compound  space group  functional  result
RbKB2Br8  R-3  r2SCAN+rVV10  conventional cell volume (hexagonal axes) 1093 Å³; number of formula units Z 3
Na2Ta4W5H10  I4/mmm  r²SCAN  volume of the conventional unit cell 469.1 Å³; number of formula units Z 2
K3Y3MnS8  #166  r2SCAN+rVV10  unit cell volume (hexagonal axes) 1164 Å³; number of formula units Z 3
YbPb  P4/mmm  MACE-MPA-0 (machine-learned potential)  conventional cell volume (Z = 1) 59.95 Å³; volume per atom 29.97 Å³